{"formula": "Fe2Rh3Ir5", "sg": "C2/m, #12", "xc": "r²SCAN", "convex hull distance ΔE_hull [meV per atom]": 30, "E_coh [eV per atom]": 6.21, "total density of states (TDOS) at EF [per eV per atom]": 0.82, "Sommerfeld parameter γ from the bare DOS at EF [mJ/(mol K²)]": 19.4, "crystallographic density Dx [g/cc]": 16.7, "formation energy per atom including spin-orbit coupling [eV per atom]": -0.085}
{"formula": "NiMnTeO6", "sg": "P42nm, #102", "xc": "r²SCAN+U", "isochoric molar heat capacity at 50 K [J/(mol K)]": 11.7, "isochoric molar heat capacity at 100 K [J/(mol K)]": 50.4, "isochoric molar heat capacity at 200 K [J/(mol K)]": 119.7, "isochoric molar heat capacity at 298 K [J/(mol K)]": 161.1, "isochoric molar heat capacity at 600 K [J/(mol K)]": 204.3, "isochoric molar heat capacity at 1000 K [J/(mol K)]": 216.9}
{"formula": "Ni8P", "sg": "I4/mmm, #139", "xc": "r²SCAN", "convex hull distance ΔE_hull [meV per atom]": 92, "E_coh [eV per atom]": 4.61, "total density of states (TDOS) at EF [per eV per atom]": 0.82, "Sommerfeld parameter γ from the bare DOS at EF [mJ/(mol K²)]": 17.37, "crystallographic density Dx [g/cc]": 8.87}
{"formula": "Ta2MnRu", "sg": "P4/mmm", "xc": "r²SCAN", "convex hull distance ΔE_hull [meV per atom]": 59, "E_coh [eV per atom]": 6.59, "total density of states (TDOS) at EF [per eV per atom]": 0.67, "Sommerfeld parameter γ from the bare DOS at EF [mJ/(mol K²)]": 6.28, "crystallographic density Dx [g/cc]": 14.38, "formation energy per atom including spin-orbit coupling [eV per atom]": -0.241}
{"formula": "La4Y5", "sg": "I4/mmm", "xc": "r²SCAN", "convex hull distance ΔE_hull [meV per atom]": 36, "E_coh [eV per atom]": 4.00, "total density of states (TDOS) at EF [per eV per atom]": 0.91, "Sommerfeld parameter γ from the bare DOS at EF [mJ/(mol K²)]": 19.35, "crystallographic density Dx [g/cc]": 5.14}
{"formula": "MnFe3O5", "sg": "Cmcm, #63", "xc": "r²SCAN+U", "lattice vibrational entropy at 50 K [J/(mol K)]": 8.1, "lattice vibrational entropy at 100 K [J/(mol K)]": 37.8, "lattice vibrational entropy at 200 K [J/(mol K)]": 112.5, "lattice vibrational entropy at 298 K [J/(mol K)]": 178.2, "lattice vibrational entropy at 600 K [J/(mol K)]": 317.7, "lattice vibrational entropy at 1000 K [J/(mol K)]": 428.4}
{"formula": "MgPd5Pt6", "sg": "Immm, #71", "xc": "r²SCAN", "convex hull distance ΔE_hull [meV per atom]": 22, "E_coh [eV per atom]": 4.91, "total density of states (TDOS) at EF [per eV per atom]": 1.49, "Sommerfeld parameter γ from the bare DOS at EF [mJ/(mol K²)]": 42.1, "crystallographic density Dx [g/cc]": 15.83, "formation energy per atom including spin-orbit coupling [eV per atom]": -0.218}
{"formula": "VFeIrNi", "sg": "Pmmm, #47", "case": "(001) biaxial strain, ε = +1%", "xc": "PBEsol+DMFT", "Sommerfeld coefficient γ [mJ/(mol K²)]": 17.232}